glassy W–O (25 at.% W and 75 at.% O), O-site F (F_{O}), avg. over sites, EF = 0 at the VBM, F2 and O2 molecule references by r²SCAN (remark: the same calculation in HSE06 failed its lab check; a learned potential made the glass) -> formation energy E^f[X^q] at q = +1 -2.92 eV, formation energy E^f[X^q] at q = 0 -0.36 eV, formation energy E^f[X^q] at q = -1 2.35 eV
glassy Si–O (33.3 at.% Si and 66.7 at.% O), Si-site P (P_{Si}), site average, Fermi energy at the valence band edge, referenced to orthorhombic black P and elemental Si by r²SCAN (remark: the same calculation in HSE06 failed its lab check; a learned potential made the glass) -> formation energy E^f[X^q] at q = +1 -0.01 eV, formation energy E^f[X^q] at q = 0 4.83 eV, formation energy E^f[X^q] at q = -1 9.06 eV
amorphous La2O3, Cl on O's site, mean over sites, Fermi level at the valence band's top, against Cl2 molecules and O2 molecules by HSE06 (remark: this method failed its lab check; a learned potential made the glass; the carrier often lies away from the defect) -> formation energy E^f[X^q] at q = 0 2.62 eV, formation energy E^f[X^q] at q = -1 7.01 eV
glassy In–O (40 at.% In and 60 at.% O), Cu interstitial (Cu_{i}), site average, EF = Ev, relative to fcc Cu metal by r²SCAN (remark: the same calculation in HSE06 failed its lab check; a learned potential made the glass) -> formation energy E^f[X^q] at q = +3 -2.34 eV, formation energy E^f[X^q] at q = +2 -2.06 eV, formation energy E^f[X^q] at q = +1 -0.80 eV
glassy In–Ga–Zn–O (14.3 at.% In, 14.3 at.% Ga, 14.3 at.% Zn and 57.1 at.% O), Ga-site W (W_{Ga}), site-averaged, EF at the VBM, referenced to bcc W and α-Ga by r²SCAN (remark: the same calculation in HSE06 failed its lab check; a learned potential made the glass; only 1 of 6 sites gave a value) -> formation energy E^f[X^q] at q = 0 1.32 eV, formation energy E^f[X^q] at q = -1 3.84 eV
glassy Zr–Al–O (18.2 at.% Zr, 18.2 at.% Al and 63.6 at.% O), Al-site Rh (Rh_{Al}), site-averaged, EF at VBM, μ from fcc Rh and fcc Al by r²SCAN (remark: the same calculation in HSE06 failed its lab check; a learned potential made the glass) -> formation energy E^f[X^q] at q = +1 6.40 eV, formation energy E^f[X^q] at q = 0 7.38 eV, formation energy E^f[X^q] at q = -1 9.35 eV, formation energy E^f[X^q] at q = -2 12.20 eV
NaBr, Schottky pair, rock-salt by r²SCAN -> E_f (infinitely separated, fully charged defects) 2.01 eV
glassy Zn–Sn–O (20 at.% Zn, 20 at.% Sn and 60 at.% O), O-site F (F_{O}), avg. over sites, EF = 0 at the VBM, F2 and O2 molecule references by r²SCAN (remark: the same calculation in HSE06 failed its lab check; a learned potential made the glass) -> formation energy E^f[X^q] at q = +1 -2.32 eV